Computed values

| crystal | symmetry | functional | remark | result |
|---|---|---|---|---|
| Zn₄SnSeTe₄ | R3m | rev-vdW-DF2 | - | volume of the unit cell (hexagonal axes, Z = 3) 726.5 Å³ |
| TiVGe | Pnma | GGA-PBEsol | - | volume of the unit cell (12 atoms) 175.6 Å³; volume per atom 14.63 Å³ |
| IrCaO₃ | Cmcm | PBE0 | - | volume of the unit cell (20 atoms) 225.2 Å³ |
| InFe₂Mn | Fm-3m | DFT-LDA | not the ground state; doubtful | volume of the unit cell 195.6 Å³; number of atoms in the cell 16 |
| GaNa₅Ge₂ | P2₁/m | r²SCAN | - | volume of the unit cell 420.6 Å³; number of formula units Z 2 |
| Li₂GeS₃ | Cc | SevenNet-0 (machine-learned potential) | - | volume of the unit cell 504.1 Å³; number of formula units Z 4 |
| KB₃S₅ | P1 | HSE | - | volume of the unit cell (9 atoms) 191.9 Å³ |
| GaFe₃Ge₂ | Cmmm | SevenNet-l3i5 (machine-learned potential) | - | volume of the unit cell (Z = 2) 175.0 Å³; volume per atom 14.58 Å³ |